DFT results

| crystal | symmetry | system | method | remark | result |
|---|---|---|---|---|---|
| FeRhTeO$_{6}$ | P4$_{2}$nm, no. 102 | - | r2SCAN+U | - | highest spin moment in any atom-centred sphere 3.98 μ_B; energy of the lowest competing magnetic order relative to the lowest altermagnetic order -12 meV per magnetic atom |
| La8Sn3Bi3 | C2 | - | r2SCAN+rVV10 | - | shear modulus μ 26.7 GPa; elastic modulus 68.5 GPa; Poisson's ratio (μ) 0.28; density 7.35 g/cm3; incompressibility K 52.3 GPa; A$_{U}$ 0.18 |
| C$_{15}$H$_{17}$N$_{3}$O$_{2}$ | P$\bar{1}$, no. 2 | - | r2SCAN+rVV10 | - | average volume per atom 8.6 A^3/atom |
| InF (indium(I) fluoride) | Pbcm, no. 57 | - | r2SCAN+rVV10 | - | C$_{44}$ 18.7 GPa; C$_{55}$ 13.5 GPa; C$_{66}$ 2.1 GPa |
| MoB | I41/amd | +1.6% biaxial strain in the (100) plane | r²SCAN | - | lowest ω$_{opt}$(Γ) (< 0 if imaginary) 153.1 cm⁻¹ |
| Mn7Co | Im-3m | - | r²SCAN | - | shear modulus μ 58 GPa; elastic modulus 143 GPa |
| SnTeSe | Pnma, no. 62 | - | r2SCAN+rVV10 | - | product of resistivity and electron mean free path along the least favourable axis 564 ×10⁻¹⁶ Ω m² |
| LaMgCuP2 | P3m1 | - | HSE06 + SOC | - | relaxation-time-normalized electrical conductivity of the undoped crystal parallel to the a axis at 600 K 0.00046 ×10¹⁸ per Ω m s; relaxation-time-normalized electrical conductivity of the undoped crystal parallel to the a axis at 900 K 0.026 ×10¹⁸ per Ω m s; ratio of c-axis electrical conductivity to relaxation time at 600 K without doping 0.00027 ×10¹⁸ per Ω m s; ratio of c-axis electrical conductivity to relaxation time at 900 K without doping 0.014 ×10¹⁸ per Ω m s |
| La$_{2}$PtAu$_{3}$Ga$_{4}$ | P$\bar{4}$m2, no. 115 | - | r²SCAN | - | volume-specific absorption cross-section σ$_{abs}$/V of a small sphere in H₂O (400–700 nm) 24 μm²/μm³; volume-specific absorption cross-section σ$_{abs}$/V of a small sphere in H₂O (700–1350 nm) 5.3 μm²/μm³ |
| MgAl | Pmma | - | r²SCAN | - | color coordinate L* 94; redness (a*) 0.00; b* (CIELAB color) 0.00; C*$_{ab}$ 1 |
| amorphous As29Te71 | - | - | r2SCAN+rVV10 | a learned potential made the glass | density 5.486 g/cm3; mean coordination number ⟨r⟩ 2.40; average bond distance 2.703 Å; energy of formation from the elements 0.119 eV per atom |
| IrNi5 | P-62m | at 8 GPa | PBEsol | - | net magnetic moment μ 0.61 μB/atom |